Calculated properties

[r²SCAN] Sc2TaB6 (space group P6/mmm): real permittivity ε′ at 633 nm = 8.1, ε″(633 nm) = 17
[r²SCAN] VCr2Ir5 (space group Immm): V 3d PDOS at E_F (states/eV/V atom) = 0.99, Cr 3d PDOS at E_F (states/eV/Cr atom) = 0.73, Ir 5d PDOS at E_F (states/eV/Ir atom) = 0.49
[LAK] TaMoRu4Rh2 (space group P4/mmm) (remark: doubtful: it includes the strain energy of another functional's geometry): heat of formation = -0.18 eV atom⁻¹
[r²SCAN] Ni3Rh2Pt4 (space group C2/m): μ_0M = 0.55 T, spin polarization at E_F = -28 %
[the Boltzmann equation for a metal (on r2SCAN's electron-phonon coupling, with PBEsol's spin-orbit correction)] BiIn3Te4 (space group I4/mmm): electron mean free path λ at 300 K (r2SCAN, with any SOC correction) = 2.6 nm, phonon-limited electrical resistivity at 300 K (r2SCAN, including any spin-orbit correction) = 74.96 μΩ·cm, r2SCAN square-wire resistivity ρ (w = 8 nm, T = 300 K, any SOC correction included) = 84.2 μΩ·cm, Drude relaxation time at 300 K (r2SCAN, with any spin-orbit correction) = 3.5 fs, r2SCAN electrical resistivity anisotropy ratio (max/min, including any SOC correction) = 1.21, phonon-limited resistivity at 300 K along the most conductive direction (r2SCAN, with any spin-orbit correction) = 66.34 μΩ·cm
[LDA] beta-potassium sulphate: aggregate shear modulus = 20.8 GPa, isotropic Young's modulus = 53.6 GPa, Poisson's ratio (polycrystalline average) = 0.287, elastic tensor component C11 = 79.9 GPa, elastic tensor component C12 = 29.2 GPa, elastic tensor component C13 = 27.2 GPa [observed: shear modulus = 17.4 GPa, Young's modulus = 44.1 GPa, Poisson's ratio = 0.27]
[BEEF-vdW] HfNbRh6 (space group P4/mmm): V/N = 15.2 Å³ per atom
[r²SCAN] Zr6PdGa (space group Pm-3): μ_0M = 0.028 T, spin polarization at E_F = -4 %
[r2SCAN with HSE06 band edges] rock-salt aluminum nitride, Si_Al center, under the most favorable growth conditions for the defect: formation energy at the VBM for charge state +1 = -1.02 eV, formation energy at the VBM for charge state -1 = 9.70 eV
[r2SCAN+rVV10] C6H14N2O2Si (space group P-1): electron effective mass m_n* (density of states) = 2.2 mₑ, conduction-band effective DOS at 300 K = 8.1e+19 cm⁻³, energy separation between the two lowest conduction bands = 0.16 eV, effective mass (holes) = 11 mₑ, effective hole mass for density of states calculations = 11 mₑ, N_v at 300 K = 8.6e+20 cm⁻³
[OFR2] SrNb6Sn6 (space group P6/mmm), neutral V_Sn center (site 3 of 3), 26-atom supercell: average DOS within approximately ±0.4 eV of the Fermi level = 0.545 states/eV per atom
[r2SCAN with HSE06 band edges] Sr(SCN)2 (strontium thiocyanate) (space group C2/c), V_N center (remark: further charges may be stable): transition level ε(+1/0) measured from the VBM = 2.14 eV, transition level ε(+1/0) measured down from the CBM = 2.87 eV, transition level ε(0/-2) measured from the VBM = 3.50 eV, transition level ε(0/-2) measured down from the CBM = 1.51 eV, transition level ε(-2/-3) measured from the VBM = 4.71 eV, transition level ε(-2/-3) measured down from the CBM = 0.29 eV
[r²SCAN] RbCrPuO6 (space group P21): calculated band-gap energy = 1.22 eV
[r²SCAN] Ge2N2S (space group I4/mmm): lowest zone-center optical phonon frequency (negative if imaginary) = -208.0 cm-1
[r²SCAN] LaCr4C4 (space group I4/m): mean Bader basin volume V_Bader of La = 17.6 Å^3, mean Bader basin volume V_Bader of Cr = 9.5 Å^3, mean Bader basin volume V_Bader of C = 12.1 Å^3
[r²SCAN] MgP6N12H4 (space group Cmce): r.m.s. amplitude of vibration of magnesium parallel to the a axis at 298 K = 0.081 Å, RMS atomic displacement (Mg, b axis, 298 K) = 0.078 Å, rms vibrational amplitude of magnesium in the c direction at 298 K = 0.085 Å, r.m.s. amplitude of vibration of phosphorus parallel to the a axis at 298 K = 0.059 Å, RMS atomic displacement (P, b axis, 298 K) = 0.052 Å, rms vibrational amplitude of phosphorus in the c direction at 298 K = 0.059 Å